Calculated properties

1. MgBeSe2 [No. 122], electron carriers: HSE06+SOC Seebeck coefficient at 600 K and a carrier concentration of 1e+18 cm⁻³ -461 μV K⁻¹, Seebeck coefficient at 600 K and a carrier concentration of 1e+19 cm⁻³ -267 μV K⁻¹, Seebeck coefficient at 600 K and a carrier concentration of 1e+20 cm⁻³ -108 μV K⁻¹
2. Bi2ZnF8 [No. 12], electron carriers: r²SCAN+SOC Seebeck coefficient at 600 K and a carrier concentration of 1e+18 cm⁻³ -736 μV K⁻¹, Seebeck coefficient at 600 K and a carrier concentration of 1e+19 cm⁻³ -538 μV K⁻¹, Seebeck coefficient at 600 K and a carrier concentration of 1e+20 cm⁻³ -340 μV K⁻¹, Seebeck coefficient at 600 K and a carrier concentration of 1e+21 cm⁻³ -150 μV K⁻¹
3. Ca2GeB2O7 [P-421m], electrons: HSE06+SOC Seebeck coefficient at 600 K and a carrier concentration of 1e+18 cm⁻³ -515 μV K⁻¹, Seebeck coefficient at 600 K and a carrier concentration of 1e+19 cm⁻³ -319 μV K⁻¹, Seebeck coefficient at 600 K and a carrier concentration of 1e+20 cm⁻³ -141 μV K⁻¹, Seebeck coefficient at 600 K and a carrier concentration of 1e+21 cm⁻³ -44 μV K⁻¹
4. CaAlB3O7 [No. 67], mobile holes (h⁺): r²SCAN+SOC Seebeck coefficient at 600 K and a carrier concentration of 1e+18 cm⁻³ 808 μV K⁻¹, Seebeck coefficient at 600 K and a carrier concentration of 1e+19 cm⁻³ 610 μV K⁻¹, Seebeck coefficient at 600 K and a carrier concentration of 1e+20 cm⁻³ 412 μV K⁻¹, Seebeck coefficient at 600 K and a carrier concentration of 1e+21 cm⁻³ 213 μV K⁻¹
5. MgP2 [No. 64], mobile holes (h⁺): r²SCAN+SOC (remark: The undoped crystal's own electrons and holes change the coefficient by 10 μV/K or more up to 10¹⁸ per cm³ at 900 K, and the second set's often at heavier doping and lower temperature too. Those values hang on the gap, and on giving electrons and holes the same relaxation time. r2SCAN usually makes a gap too narrow. HSE06 gives these bands a gap of 1.30 eV) Seebeck coefficient at 600 K and a carrier concentration of 1e+18 cm⁻³ 573 μV K⁻¹, Seebeck coefficient at 600 K and a carrier concentration of 1e+19 cm⁻³ 376 μV K⁻¹, Seebeck coefficient at 600 K and a carrier concentration of 1e+20 cm⁻³ 191 μV K⁻¹, Seebeck coefficient at 600 K and a carrier concentration of 1e+21 cm⁻³ 80 μV K⁻¹
6. Ca2Ge7O16 [P-4b2], holes: r²SCAN+SOC (remark: The holes are so heavy that they may hop rather than move in bands, which the calculation assumes) Seebeck coefficient at 600 K and a carrier concentration of 1e+18 cm⁻³ 826 μV K⁻¹, Seebeck coefficient at 600 K and a carrier concentration of 1e+19 cm⁻³ 627 μV K⁻¹, Seebeck coefficient at 600 K and a carrier concentration of 1e+20 cm⁻³ 429 μV K⁻¹, Seebeck coefficient at 600 K and a carrier concentration of 1e+21 cm⁻³ 235 μV K⁻¹
7. LiCaAlN2 [No. 14], electron carriers: r²SCAN+SOC Seebeck coefficient at 600 K and a carrier concentration of 1e+18 cm⁻³ -668 μV K⁻¹, Seebeck coefficient at 600 K and a carrier concentration of 1e+19 cm⁻³ -470 μV K⁻¹, Seebeck coefficient at 600 K and a carrier concentration of 1e+20 cm⁻³ -275 μV K⁻¹, Seebeck coefficient at 600 K and a carrier concentration of 1e+21 cm⁻³ -103 μV K⁻¹
8. ScRhSi2 [No. 62], mobile holes (h⁺): r²SCAN+SOC (remark: The undoped crystal's own electrons and holes change the coefficient by 10 μV/K or more up to 10²¹ per cm³ at 300 K, up to 10²¹ at 600 K and up to 10²¹ at 900 K, and the second set's often at heavier doping and lower temperature too. Those values hang on the overlap, and on giving electrons and holes the same relaxation time. HSE06 gives these bands no gap) Seebeck coefficient at 600 K and a carrier concentration of 1e+18 cm⁻³ 6 μV K⁻¹, Seebeck coefficient at 600 K and a carrier concentration of 1e+19 cm⁻³ 6 μV K⁻¹, Seebeck coefficient at 600 K and a carrier concentration of 1e+20 cm⁻³ 6 μV K⁻¹, Seebeck coefficient at 600 K and a carrier concentration of 1e+21 cm⁻³ 6 μV K⁻¹
9. CaY2S4 [Pnma], holes: HSE06+SOC Seebeck coefficient at 600 K and a carrier concentration of 1e+18 cm⁻³ 592 μV K⁻¹, Seebeck coefficient at 600 K and a carrier concentration of 1e+19 cm⁻³ 395 μV K⁻¹, Seebeck coefficient at 600 K and a carrier concentration of 1e+20 cm⁻³ 204 μV K⁻¹, Seebeck coefficient at 600 K and a carrier concentration of 1e+21 cm⁻³ 57 μV K⁻¹
10. Ba3ZnNb2O9 [No. 164], electron carriers: HSE06+SOC Seebeck coefficient at 600 K and a carrier concentration of 1e+18 cm⁻³ -684 μV K⁻¹, Seebeck coefficient at 600 K and a carrier concentration of 1e+19 cm⁻³ -488 μV K⁻¹, Seebeck coefficient at 600 K and a carrier concentration of 1e+20 cm⁻³ -304 μV K⁻¹, Seebeck coefficient at 600 K and a carrier concentration of 1e+21 cm⁻³ -158 μV K⁻¹
11. lanarkite (Pb2O(SO4)), mobile holes (h⁺): HSE06+SOC Seebeck coefficient at 600 K and a carrier concentration of 1e+18 cm⁻³ 744 μV K⁻¹, Seebeck coefficient at 600 K and a carrier concentration of 1e+19 cm⁻³ 545 μV K⁻¹, Seebeck coefficient at 600 K and a carrier concentration of 1e+20 cm⁻³ 348 μV K⁻¹, Seebeck coefficient at 600 K and a carrier concentration of 1e+21 cm⁻³ 160 μV K⁻¹
12. NaSbF6 [Fm-3m], holes: r²SCAN+SOC (remark: The holes are so heavy that they may hop rather than move in bands, which the calculation assumes) Seebeck coefficient at 600 K and a carrier concentration of 1e+18 cm⁻³ 885 μV K⁻¹, Seebeck coefficient at 600 K and a carrier concentration of 1e+19 cm⁻³ 687 μV K⁻¹, Seebeck coefficient at 600 K and a carrier concentration of 1e+20 cm⁻³ 488 μV K⁻¹, Seebeck coefficient at 600 K and a carrier concentration of 1e+21 cm⁻³ 289 μV K⁻¹
13. La3SnO6 [Cmc21], holes: r²SCAN+SOC (remark: The undoped crystal's own electrons and holes change the coefficient by 10 μV/K or more up to 10²⁰ per cm³ at 300 K, up to 10²⁰ at 600 K and up to 10²¹ at 900 K, and the second set's often at heavier doping and lower temperature too. Those values, of which some even have their sign reversed, hang on the overlap, and on giving electrons and holes the same relaxation time. r2SCAN can close a real gap. HSE06 gives these bands no gap) Seebeck coefficient at 600 K and a carrier concentration of 1e+18 cm⁻³ 1 μV K⁻¹, Seebeck coefficient at 600 K and a carrier concentration of 1e+19 cm⁻³ 1 μV K⁻¹, Seebeck coefficient at 600 K and a carrier concentration of 1e+20 cm⁻³ 3 μV K⁻¹, Seebeck coefficient at 600 K and a carrier concentration of 1e+21 cm⁻³ -1 μV K⁻¹
14. alpha-CaGe2, electron carriers: r²SCAN+SOC (remark: The undoped crystal's own electrons and holes change the coefficient by 10 μV/K or more up to 10²¹ per cm³ at 300 K, up to 10²¹ at 600 K and up to 10²¹ at 900 K, and the second set's often at heavier doping and lower temperature too. Those values hang on the overlap, and on giving electrons and holes the same relaxation time. r2SCAN can close a real gap. HSE06 gives these bands no gap) Seebeck coefficient at 600 K and a carrier concentration of 1e+18 cm⁻³ -67 μV K⁻¹, Seebeck coefficient at 600 K and a carrier concentration of 1e+19 cm⁻³ -67 μV K⁻¹, Seebeck coefficient at 600 K and a carrier concentration of 1e+20 cm⁻³ -72 μV K⁻¹, Seebeck coefficient at 600 K and a carrier concentration of 1e+21 cm⁻³ -68 μV K⁻¹
15. MgGeO3 [No. 11], electron carriers: HSE06+SOC Seebeck coefficient at 600 K and a carrier concentration of 1e+18 cm⁻³ -464 μV K⁻¹, Seebeck coefficient at 600 K and a carrier concentration of 1e+19 cm⁻³ -269 μV K⁻¹, Seebeck coefficient at 600 K and a carrier concentration of 1e+20 cm⁻³ -104 μV K⁻¹
16. Ag3VSe2S2 [No. 35], mobile holes (h⁺): HSE06+SOC Seebeck coefficient at 600 K and a carrier concentration of 1e+18 cm⁻³ 635 μV K⁻¹, Seebeck coefficient at 600 K and a carrier concentration of 1e+19 cm⁻³ 439 μV K⁻¹, Seebeck coefficient at 600 K and a carrier concentration of 1e+20 cm⁻³ 259 μV K⁻¹, Seebeck coefficient at 600 K and a carrier concentration of 1e+21 cm⁻³ 111 μV K⁻¹
17. Na2SnGe2O6(OH)2 [No. 2], mobile holes (h⁺): HSE06+SOC (remark: The holes are so heavy that they may hop rather than move in bands, which the calculation assumes) Seebeck coefficient at 600 K and a carrier concentration of 1e+18 cm⁻³ 784 μV K⁻¹, Seebeck coefficient at 600 K and a carrier concentration of 1e+19 cm⁻³ 586 μV K⁻¹, Seebeck coefficient at 600 K and a carrier concentration of 1e+20 cm⁻³ 387 μV K⁻¹, Seebeck coefficient at 600 K and a carrier concentration of 1e+21 cm⁻³ 187 μV K⁻¹
18. Bi2MgPtO6 [No. 14], mobile holes (h⁺): r²SCAN+SOC Seebeck coefficient at 600 K and a carrier concentration of 1e+18 cm⁻³ 765 μV K⁻¹, Seebeck coefficient at 600 K and a carrier concentration of 1e+19 cm⁻³ 566 μV K⁻¹, Seebeck coefficient at 600 K and a carrier concentration of 1e+20 cm⁻³ 369 μV K⁻¹, Seebeck coefficient at 600 K and a carrier concentration of 1e+21 cm⁻³ 181 μV K⁻¹
19. Mg2Cd3Se5 [I-4m2], electrons: r²SCAN+SOC Seebeck coefficient at 600 K and a carrier concentration of 1e+18 cm⁻³ -351 μV K⁻¹, Seebeck coefficient at 600 K and a carrier concentration of 1e+19 cm⁻³ -168 μV K⁻¹, Seebeck coefficient at 600 K and a carrier concentration of 1e+20 cm⁻³ -50 μV K⁻¹
20. SrTa2O6 [No. 123], mobile holes (h⁺): r²SCAN+SOC Seebeck coefficient at 600 K and a carrier concentration of 1e+18 cm⁻³ 785 μV K⁻¹, Seebeck coefficient at 600 K and a carrier concentration of 1e+19 cm⁻³ 586 μV K⁻¹, Seebeck coefficient at 600 K and a carrier concentration of 1e+20 cm⁻³ 389 μV K⁻¹, Seebeck coefficient at 600 K and a carrier concentration of 1e+21 cm⁻³ 194 μV K⁻¹
21. Bi3AsS6 [Cmc21], electrons: r²SCAN+SOC (remark: The undoped crystal's own electrons and holes change the coefficient by 10 μV/K or more up to 10¹⁸ per cm³ at 900 K, and the second set's often at heavier doping and lower temperature too. Those values hang on the gap, and on giving electrons and holes the same relaxation time. r2SCAN usually makes a gap too narrow. HSE06 gives these bands a gap of 1.38 eV) Seebeck coefficient at 600 K and a carrier concentration of 1e+18 cm⁻³ -688 μV K⁻¹, Seebeck coefficient at 600 K and a carrier concentration of 1e+19 cm⁻³ -490 μV K⁻¹, Seebeck coefficient at 600 K and a carrier concentration of 1e+20 cm⁻³ -291 μV K⁻¹, Seebeck coefficient at 600 K and a carrier concentration of 1e+21 cm⁻³ -93 μV K⁻¹
22. NaPO3NH3 [P63], holes: HSE06+SOC (remark: The holes are so heavy that they may hop rather than move in bands, which the calculation assumes) Seebeck coefficient at 600 K and a carrier concentration of 1e+18 cm⁻³ 834 μV K⁻¹, Seebeck coefficient at 600 K and a carrier concentration of 1e+19 cm⁻³ 635 μV K⁻¹, Seebeck coefficient at 600 K and a carrier concentration of 1e+20 cm⁻³ 437 μV K⁻¹, Seebeck coefficient at 600 K and a carrier concentration of 1e+21 cm⁻³ 237 μV K⁻¹
23. K2Pt(CN)6 [No. 162], mobile holes (h⁺): r²SCAN+SOC (remark: The holes are so heavy that they may hop rather than move in bands, which the calculation assumes) Seebeck coefficient at 600 K and a carrier concentration of 1e+18 cm⁻³ 758 μV K⁻¹, Seebeck coefficient at 600 K and a carrier concentration of 1e+19 cm⁻³ 560 μV K⁻¹, Seebeck coefficient at 600 K and a carrier concentration of 1e+20 cm⁻³ 360 μV K⁻¹, Seebeck coefficient at 600 K and a carrier concentration of 1e+21 cm⁻³ 152 μV K⁻¹
24. Ag2MgSnS4 [No. 111], mobile holes (h⁺): HSE06+SOC Seebeck coefficient at 600 K and a carrier concentration of 1e+18 cm⁻³ 703 μV K⁻¹, Seebeck coefficient at 600 K and a carrier concentration of 1e+19 cm⁻³ 505 μV K⁻¹, Seebeck coefficient at 600 K and a carrier concentration of 1e+20 cm⁻³ 312 μV K⁻¹, Seebeck coefficient at 600 K and a carrier concentration of 1e+21 cm⁻³ 150 μV K⁻¹
25. Ag2CdSiSe2S2 [C2], holes: r²SCAN+SOC (remark: The undoped crystal's own electrons and holes change the coefficient by 10 μV/K or more up to 10¹⁸ per cm³ at 900 K, and the second set's often at heavier doping and lower temperature too. Those values hang on the gap, and on giving electrons and holes the same relaxation time. r2SCAN usually makes a gap too narrow. HSE06 gives these bands a gap of 1.70 eV) Seebeck coefficient at 600 K and a carrier concentration of 1e+18 cm⁻³ 666 μV K⁻¹, Seebeck coefficient at 600 K and a carrier concentration of 1e+19 cm⁻³ 468 μV K⁻¹, Seebeck coefficient at 600 K and a carrier concentration of 1e+20 cm⁻³ 274 μV K⁻¹, Seebeck coefficient at 600 K and a carrier concentration of 1e+21 cm⁻³ 116 μV K⁻¹
26. LaInOSe2 [No. 129], mobile holes (h⁺): HSE06+SOC Seebeck coefficient at 600 K and a carrier concentration of 1e+18 cm⁻³ 575 μV K⁻¹, Seebeck coefficient at 600 K and a carrier concentration of 1e+19 cm⁻³ 379 μV K⁻¹, Seebeck coefficient at 600 K and a carrier concentration of 1e+20 cm⁻³ 200 μV K⁻¹, Seebeck coefficient at 600 K and a carrier concentration of 1e+21 cm⁻³ 96 μV K⁻¹
27. Li3Sc(BO3)2 [No. 14], electron carriers: HSE06+SOC Seebeck coefficient at 600 K and a carrier concentration of 1e+18 cm⁻³ -721 μV K⁻¹, Seebeck coefficient at 600 K and a carrier concentration of 1e+19 cm⁻³ -523 μV K⁻¹, Seebeck coefficient at 600 K and a carrier concentration of 1e+20 cm⁻³ -328 μV K⁻¹, Seebeck coefficient at 600 K and a carrier concentration of 1e+21 cm⁻³ -151 μV K⁻¹
28. Zn3WN4 [Pmn21], electrons: HSE06+SOC Seebeck coefficient at 600 K and a carrier concentration of 1e+18 cm⁻³ -752 μV K⁻¹, Seebeck coefficient at 600 K and a carrier concentration of 1e+19 cm⁻³ -554 μV K⁻¹, Seebeck coefficient at 600 K and a carrier concentration of 1e+20 cm⁻³ -359 μV K⁻¹, Seebeck coefficient at 600 K and a carrier concentration of 1e+21 cm⁻³ -180 μV K⁻¹
29. Zn2TeS [No. 8], mobile holes (h⁺): HSE06+SOC Seebeck coefficient at 600 K and a carrier concentration of 1e+18 cm⁻³ 598 μV K⁻¹, Seebeck coefficient at 600 K and a carrier concentration of 1e+19 cm⁻³ 402 μV K⁻¹, Seebeck coefficient at 600 K and a carrier concentration of 1e+20 cm⁻³ 215 μV K⁻¹, Seebeck coefficient at 600 K and a carrier concentration of 1e+21 cm⁻³ 48 μV K⁻¹
30. AgMnO4 [No. 14], electron carriers: HSE06+SOC Seebeck coefficient at 600 K and a carrier concentration of 1e+18 cm⁻³ -760 μV K⁻¹, Seebeck coefficient at 600 K and a carrier concentration of 1e+19 cm⁻³ -562 μV K⁻¹, Seebeck coefficient at 600 K and a carrier concentration of 1e+20 cm⁻³ -364 μV K⁻¹, Seebeck coefficient at 600 K and a carrier concentration of 1e+21 cm⁻³ -169 μV K⁻¹
31. WSiO5 [No. 15], electron carriers: HSE06+SOC Seebeck coefficient at 600 K and a carrier concentration of 1e+18 cm⁻³ -718 μV K⁻¹, Seebeck coefficient at 600 K and a carrier concentration of 1e+19 cm⁻³ -520 μV K⁻¹, Seebeck coefficient at 600 K and a carrier concentration of 1e+20 cm⁻³ -324 μV K⁻¹, Seebeck coefficient at 600 K and a carrier concentration of 1e+21 cm⁻³ -139 μV K⁻¹
32. luzonite-type Ga3AlAs4, mobile holes (h⁺): HSE06+SOC Seebeck coefficient at 600 K and a carrier concentration of 1e+18 cm⁻³ 561 μV K⁻¹, Seebeck coefficient at 600 K and a carrier concentration of 1e+19 cm⁻³ 365 μV K⁻¹, Seebeck coefficient at 600 K and a carrier concentration of 1e+20 cm⁻³ 188 μV K⁻¹, Seebeck coefficient at 600 K and a carrier concentration of 1e+21 cm⁻³ 76 μV K⁻¹